DFT results

Au5In2Sn2 (P-3m1) / PBEsol / volume of the conventional unit cell (9 atoms): 192.2 Å³
Ni4CuSb (C2/m) / r2SCAN / volume of the conventional unit cell: 144.5 Å³ / number of formula units Z: 2
LiHoF4 (P4/nbm) / r2SCAN+rVV10 / volume of the conventional unit cell (Z = 2): 136.1 Å³
CuGaO2 (R3m) / LDA / volume of the conventional unit cell (hexagonal axes, Z = 3): 139.0 Å³ / volume per atom: 11.58 Å³
NaTl-type LiCd / r2SCAN / volume of the conventional unit cell: 296.9 Å³ / number of atoms in the cell: 16
LaSi2NbO8 (I-4m2) / PBE / volume of the conventional unit cell (24 atoms): 290.5 Å³
CuF2 (Cmce) / vdW-DF2 / volume of the conventional unit cell: 151.4 Å³ / number of atoms in the cell: 12 / volume per atom: 12.61 Å³
A15 Ti3Au / PET-OMAD-S (machine-learned potential) / volume of the conventional unit cell: 127.9 Å³ / number of formula units Z: 2